| Formula | Symmetry | System | Theory | Remark | Result |
|---|---|---|---|---|---|
| SrZnOSe | P63mc | electrons | r2SCAN+SOC | - | Seebeck coefficient at 900 K (doping 1e+18 per cm³) -454 μV/K; Seebeck coefficient at 900 K (doping 1e+19 per cm³) -261 μV/K; Seebeck coefficient at 900 K (doping 1e+20 per cm³) -107 μV/K |
| BaAs2O6 | C2/c | electrons | HSE06+SOC | - | Seebeck coefficient at 900 K (doping 1e+18 per cm³) -549 μV/K; Seebeck coefficient at 900 K (doping 1e+19 per cm³) -352 μV/K; Seebeck coefficient at 900 K (doping 1e+20 per cm³) -168 μV/K |
| rhombohedral As2Se2S | R3m | hole transport | r2SCAN+SOC | The undoped crystal's own electrons and holes change the coefficient by 10 μV/K or more up to 10¹⁸ per cm³ at 600 K and up to 10¹⁹ at 900 K, and the second set's often at heavier doping and lower temperature too. Those values hang on the gap, and on giving electrons and holes the same relaxation time. r2SCAN usually makes a gap too narrow. HSE06 gives these bands a gap of 0.97 eV | Seebeck coefficient at 900 K (doping 1e+19 per cm³) 451 μV/K; Seebeck coefficient at 900 K (doping 1e+20 per cm³) 345 μV/K; Seebeck coefficient at 900 K (doping 1e+21 per cm³) 159 μV/K |
| monoclinic Au2HfTe3 | C2/m | conduction-band electrons | r2SCAN+SOC | The undoped crystal's own electrons and holes change the coefficient by 10 μV/K or more up to 10¹⁹ per cm³ at 600 K and up to 10²⁰ at 900 K, and the second set's often at heavier doping and lower temperature too. Those values hang on the gap, and on giving electrons and holes the same relaxation time. r2SCAN usually makes a gap too narrow. HSE06 gives these bands a gap of 0.71 eV | Seebeck coefficient at 900 K (doping 1e+18 per cm³) -72 μV/K; Seebeck coefficient at 900 K (doping 1e+19 per cm³) -142 μV/K; Seebeck coefficient at 900 K (doping 1e+20 per cm³) -283 μV/K; Seebeck coefficient at 900 K (doping 1e+21 per cm³) -118 μV/K |
| AlGeP | P3m1 | holes | HSE06+SOC | - | Seebeck coefficient at 900 K (doping 1e+18 per cm³) 570 μV/K; Seebeck coefficient at 900 K (doping 1e+19 per cm³) 378 μV/K; Seebeck coefficient at 900 K (doping 1e+20 per cm³) 200 μV/K; Seebeck coefficient at 900 K (doping 1e+21 per cm³) 61 μV/K |
| hexagonal YNbN2 | P63/mmc | conduction-band electrons | r2SCAN+SOC | The undoped crystal's own electrons and holes change the coefficient by 10 μV/K or more up to 10¹⁹ per cm³ at 300 K, up to 10¹⁹ at 600 K and up to 10²⁰ at 900 K, and the second set's often at heavier doping and lower temperature too. Those values, of which some even have their sign reversed, hang on the gap, and on giving electrons and holes the same relaxation time. r2SCAN usually makes a gap too narrow. HSE06 gives these bands a gap of 0.35 eV | Seebeck coefficient at 900 K (doping 1e+19 per cm³) -43 μV/K; Seebeck coefficient at 900 K (doping 1e+20 per cm³) -188 μV/K; Seebeck coefficient at 900 K (doping 1e+21 per cm³) -110 μV/K |
| tetragonal BaMg2Hf2O7 | I4/mmm | hole transport | HSE06+SOC | - | Seebeck coefficient at 900 K (doping 1e+18 per cm³) 757 μV/K; Seebeck coefficient at 900 K (doping 1e+19 per cm³) 559 μV/K; Seebeck coefficient at 900 K (doping 1e+20 per cm³) 361 μV/K; Seebeck coefficient at 900 K (doping 1e+21 per cm³) 166 μV/K |
| MgGeO3 | P21/m | electrons | HSE06+SOC | - | Seebeck coefficient at 900 K (doping 1e+18 per cm³) -518 μV/K; Seebeck coefficient at 900 K (doping 1e+19 per cm³) -322 μV/K; Seebeck coefficient at 900 K (doping 1e+20 per cm³) -143 μV/K |